First-principles data

Within r2SCAN, TaNb5As2P4 [#44] (under biaxial strain of -1% in the (001) plane) is found to have a softest optical mode frequency at q = 0 (negative if unstable) of 62.51 cm-1.
Within PBEsol, KTaO3 [#148] (remark: doubtful) is found to have a softest optical mode frequency at q = 0 (negative if unstable) of 94.91 cm-1.
Within r2SCAN, MgHf3O4 [Pm-3m] (on the lattice of MgHf3N4) is found to have a softest optical mode frequency at q = 0 (negative if unstable) of -434.9 cm-1.
PdNi2Ga [#123] was studied in r2SCAN, where its softest optical mode frequency at q = 0 (negative if unstable) equals 124.9 cm-1.
Ga5AlP4As2 [#156] (+1% [11-20] uniaxial strain) was studied in r2SCAN, where its softest optical mode frequency at q = 0 (negative if unstable) equals 44.77 cm-1.
Within r2SCAN, Ca6PtAg [Amm2] is found to have a softest optical mode frequency at q = 0 (negative if unstable) of 56.80 cm-1.
B2PN [I-42d] was studied in GFN1-xTB (tight binding), where its softest optical mode frequency at q = 0 (negative if unstable) equals 377.9 cm-1.
Within HSE06, Ga2AlAs3 [#156] (under biaxial strain of +2.4% in the (0001) plane) is found to have a softest optical mode frequency at q = 0 (negative if unstable) of 41.02 cm-1.
Within rev-vdW-DF2, SnPtS2Se2 [#164] (under biaxial strain of -2% in the (0001) plane) is found to have a softest optical mode frequency at q = 0 (negative if unstable) of 27.54 cm-1.
Pd5Ge [#12] (using the Cu5Ge cell parameters) was studied in r2SCAN, where its softest optical mode frequency at q = 0 (negative if unstable) equals 126.7 cm-1.
Within PET-OMAD-S (machine-learned potential), Sn3NO4F3 [#146] (at 5 GPa) is found to have a softest optical mode frequency at q = 0 (negative if unstable) of 61.94 cm-1.
Na2HfTeO6 [#148] was studied in HSE06, where its softest optical mode frequency at q = 0 (negative if unstable) equals 80.96 cm-1.
Within HSE06, Y2Sc2AlN5 [#160] (-2% [1-100] uniaxial strain) is found to have a softest optical mode frequency at q = 0 (negative if unstable) of 104.2 cm-1.
Within PBEsol, In2GaAlN4 [#156] is found to have a softest optical mode frequency at q = 0 (negative if unstable) of 66.27 cm-1.
MgGa2HfO6 [#146] was studied in r2SCAN+D3(BJ), where its softest optical mode frequency at q = 0 (negative if unstable) equals 147.5 cm-1, its ε∞ (isotropic average) equals 3.926, its orientationally averaged refractive index in the long-wavelength limit equals 1.981 and its birefringence n∥ − n⊥ relative to the optic axis equals -0.046.
Within MACE-MPA-0 (machine-learned potential), CaMg5As4 [#164] (under biaxial strain of -3% in the (10-10) plane) is found to have a softest optical mode frequency at q = 0 (negative if unstable) of 63.44 cm-1.